Within AMSET without the carriers' screening of phonons (r2SCAN's bands fitted to HSE06's, with spin-orbit coupling), lanthanum indium oxide in No. 185 is found to have a relative contribution of polar optical phonons to electron scattering in the pure crystal at 900 K of 99 %, an AMSET n-type PF_best/PF_worst at 900 K and the optimal doping for the best axis of 1.4, an AMSET-calculated best-axis power factor (PF) at 900 K, maximized over electron concentration of 2.7 μW/(cm K²), an electron conductivity σ_n at 900 K (10¹⁹ electrons/cm³, AMSET) of 13 S/cm and an electron mobility at n = 10¹⁹ cm⁻³ and 900 K (AMSET) of 8 cm²/Vs.